Simulation summary

[r2SCAN meta-GGA] CaAu4Al8Si (#139): Ca-site Vzz = 2.05 ×10²¹ V/m², (Vxx − Vyy)/Vzz at the Ca site = 0.00, Ca quadrupolar coupling magnitude = 2.02 MHz, highest nuclear quadrupole resonance frequency of calcium = 0.433 MHz, Si-site Vzz = -1.07 ×10²¹ V/m², (Vxx − Vyy)/Vzz at the Si site = 0.00
[r²SCAN with HSE06 band edges] CaB4S7 (Pmn21), Er on Ca's site: number of unpaired electrons outside 4f shells in charge state +1 = 0.00, number of unpaired electrons outside 4f shells in charge state -1 = 0.00, number of unpaired electrons outside 4f shells in charge state -2 = 1
[r²SCAN+U+rVV10] LiSrMnCl6 (C2): 3d orbital population per Mn atom (occupied states) = 5.0, occupied Mn 3d band center relative to the valence band maximum = -3.78 eV, 3p orbital population per Cl atom (occupied states) = 5.6, occupied Cl 3p band center relative to the valence band maximum = -1.93 eV
[r2SCAN meta-GGA] TlTm(SO4)2 (#12): distance between the nearest sulfur and oxygen atoms = 1.45 Å, distance between the nearest thulium and oxygen atoms = 2.16 Å, distance between the nearest thallium and oxygen atoms = 3.03 Å
[r2SCAN meta-GGA] TiTaW6 (#123) (remark: metallic, and in good metals electrons carry most of the heat): carrier thermal conductivity at 300 K according to the Wiedemann–Franz law = 130 W/(m K), ratio of bulk modulus to shear modulus = 2.69, speed of longitudinal sound waves = 4.89 km/s, vt = 2.44 km/s, average elastic wave velocity vm = 2.73 km/s, T_Debye = 323 K, amorphous limit of the lattice thermal conductivity = 0.85 W/(m K)
[r2SCAN meta-GGA] Tc2C (#194): abs. cross section per particle volume (small sphere in water, 400–700 nm) = 5.7 μm²/μm³, abs. cross section per particle volume (small sphere in water, 700–1350 nm) = 3.5 μm²/μm³
[r²SCAN+U] Fe4OF6 (#137): energy above the hull (EAH) = 64 meV per atom, density ρ = 4.72 g/cm3
[r²SCAN+rVV10] C22H25NO5S (#1): 2p orbital population per N atom (occupied states) = 3.8, occupied N 2p band center relative to the valence band maximum = -5.31 eV, 3p orbital population per S atom (occupied states) = 3.9, occupied S 3p band center relative to the valence band maximum = -2.63 eV
[r²SCAN shifted to the HSE06 gap] Ca2V2O7 (C2/m): threshold energy for direct absorption of 1 per micrometer = 4.93 eV, calculated absorption threshold measured from the band-gap energy = 0.16 eV, threshold energy for direct absorption of 10 per micrometer = 5.00 eV, α_direct at λ = 589 nm = 0.00 per μm, theoretical maximum power conversion efficiency of a 0.5 μm thick solar cell from direct absorption = 0.0 %
[HSE06 with spin–orbit coupling] Ba2SeS (#166), p-type conduction: (S²σ/τ)_max at T = 300 K = 21 ×10¹⁰ W/(m K² s), (S²σ/τ)_max at T = 600 K = 49 ×10¹⁰ W/(m K² s), (S²σ/τ)_max at T = 900 K = 69 ×10¹⁰ W/(m K² s)
[r²SCAN+rVV10] C16H12O11U (#2): U-site Vzz = 109 ×10²¹ V/m², (Vxx − Vyy)/Vzz at the U site = 0.07
[r2SCAN meta-GGA] Y2Pa2Se7 (Imm2): Pa spin moment magnitude (with SOC) = 0.78 μ_B
[r²SCAN shifted to the HSE06 gap] ZnScInS3 (#63): refractive index extrapolated to infinite wavelength = 2.68, high-frequency dielectric constant = 7.19, optical constant n at 589 nm = 2.93, long-wavelength birefringence = 0.027, birefringence value (Δn) at λ = 589 nm = 0.048, threshold energy for direct absorption of 1 per micrometer = 2.64 eV
[r2SCAN meta-GGA] Sc3Rh5Si2 (#127): L* value = 72, CIELAB a* = 8, CIELAB b* = 2, CIELAB chroma = 8
[r²SCAN+rVV10, without spin-orbit coupling, over all directions] Ba3HfTa4O15 (Pc): conduction-band effective mass = 1.08 m_0
[r2SCAN meta-GGA] CoNi3 (#194): shear elastic modulus = 80 GPa